DFT results

Ga3RuZr2 (P6_3/mmc, hexagonal) by r²SCAN+rVV10 => conventional cell volume 198.5 Å³, number of formula units Z 2, volume per atom 16.54 Å³
Mg5Tl3 (P6_3/mcm, hexagonal) by r²SCAN => conventional cell volume (16 atoms) 382.9 Å³
Zr6Si2P (P-62m) by PET-MAD-S 1.6 (machine-learned potential) => conventional cell volume (Z = 1) 175.7 Å³, volume per atom 19.52 Å³
AsAuSr2 (Fm-3m, cubic) by PET-OMAD-S (machine-learned potential) => conventional cell volume (16 atoms) 423.4 Å³
BaPbF6 (R-3m) by TM => conventional cell volume (hexagonal axes) 375.0 Å³, number of atoms in the cell 24, volume per atom 15.62 Å³
wurtzite beryllium selenide (P6_3mc, hexagonal) by revPBE+D3(BJ) => conventional cell volume 65.49 Å³, number of formula units Z 2, volume per atom 16.37 Å³
HfPt4Zr (F-43m, cubic) by PBEsol => conventional cell volume (24 atoms) 407.6 Å³, volume per atom 16.98 Å³
NiRu5 (P-6m2, hexagonal) by PBE => conventional cell volume (6 atoms) 80.31 Å³
BaIr2Pa (Fm-3m, cubic) by r²SCAN => conventional cell volume 359.4 Å³, number of formula units Z 4
CdS2Se4Zn5 (R3, rhombohedral) by Stillinger-Weber (force field) => conventional cell volume (hexagonal axes, 36 atoms) 812.3 Å³, volume per atom 22.56 Å³
CsKPb2Tl2 (P4mm, tetragonal) by AM05 => conventional cell volume 237.4 Å³, number of formula units Z 1
As2Pd4Rb (R-3m, rhombohedral) by r²SCAN => conventional cell volume (hexagonal axes) 439.3 Å³, number of atoms in the cell 21, volume per atom 20.92 Å³
Ce2NpO6 (P-3m1, trigonal) by r²SCAN => conventional cell volume 120.1 Å³, number of atoms in the cell 9
Ag6AlGaMg8 (I4/mmm, tetragonal) by HSE06 => conventional cell volume 595.3 Å³, number of formula units Z 2
NbMo (Cmm2) by LAK => conventional cell volume (Z = 6) 210.0 Å³
cerium tritelluride (CeTe3) (Cmcm, orthorhombic) by r²SCAN => conventional cell volume 518.9 Å³, number of atoms in the cell 16
Hf2ZrNbO8 (I-42m) by MACE-MPA-0 (machine-learned potential) => conventional cell volume (24 atoms) 273.1 Å³
BiPd2Y (P4/mmm, tetragonal) by PBEsol => conventional cell volume (Z = 1) 82.24 Å³
CGe2Si2Ta (Cm, monoclinic) by PET-OMAD-S (machine-learned potential) => conventional cell volume (Z = 2) 202.2 Å³
CsNp(SO4)2 (P21/c) by r²SCAN+U => conventional cell volume 742.1 Å³, number of atoms in the cell 48
rock-salt ZnTe (Fm-3m) by AM05 => conventional cell volume 184.8 Å³, number of atoms in the cell 8
V3FeB2 (Pmm2) by r²SCAN => conventional cell volume (Z = 2) 123.0 Å³
Mo2N3W (Cm, monoclinic) by r²SCAN => conventional cell volume 241.0 Å³, number of atoms in the cell 24
GeO6Pb3 (R-3, rhombohedral) by r²SCAN => conventional cell volume (hexagonal axes) 396.6 Å³, number of atoms in the cell 30, volume per atom 13.22 Å³